Sr2Pd4Sn3 (Cmce) was studied in r2SCAN, where its unit cell volume (36 atoms) equals 789.8 Å³.

CuGeO3 (P21/c) was studied in PBEsol, where its unit cell volume (20 atoms) equals 204.6 Å³ and its volume per atom equals 10.23 Å³.

Within r2SCAN, MnScInS3 (manganese scandium indium sulfide) (Pnma, No. 62) is found to have a unit cell volume (Z = 4) of 509.8 Å³.

NaZnAs (sodium zinc arsenide) (P-6m2, No. 187) was studied in vdW-DF3-opt2, where its unit cell volume equals 67.17 Å³ and its number of formula units Z equals 1.

Within r2SCAN+rVV10, AlMgOP (P2, No. 3) is found to have a unit cell volume (80 atoms) of 1220 Å³ and a volume per atom of 15.25 Å³.

intermetallic SrNi3In2 (P6/mmm, No. 191) was studied in r2SCAN, where its unit cell volume equals 327.4 Å³, its number of atoms in the cell equals 18 and its volume per atom equals 18.19 Å³.

Within r2SCAN+U, NaU2O6 (R3) is found to have a unit cell volume (hexagonal axes) of 420.7 Å³ and a number of atoms in the cell of 27.

Within r2SCAN, BaGdPd2P2 (P63/mmc) is found to have a unit cell volume of 261.6 Å³ and a number of atoms in the cell of 12.

intermetallic LiPdCu2 (P4/mmm, No. 123) was studied in r2SCAN, where its unit cell volume equals 49.48 Å³ and its number of formula units Z equals 1.

ZnO2 (Fm-3m) was studied in PBEsol, where its unit cell volume equals 116.2 Å³ and its number of formula units Z equals 4.

intermetallic Fe3Pd4Cu (P4/mmm, No. 123) was studied in r2SCAN, where its unit cell volume equals 108.7 Å³, its number of atoms in the cell equals 8 and its volume per atom equals 13.59 Å³.

Within PET-OMAD-S (machine-learned potential), InZn2Sn (Fm-3m) is found to have a unit cell volume of 328.9 Å³, a number of formula units Z of 4 and a volume per atom of 20.56 Å³.